DFT results

Crystal & Symmetry & Functional & Result \\
\hline
VSrO$_3$ & P4/mbm, #127 & r2SCAN+U & bulk modulus B 178 GPa \\
Na3CuSnSe4 & P21/c & r2SCAN+rVV10 & single-crystal elastic constant C46 1.3 GPa \\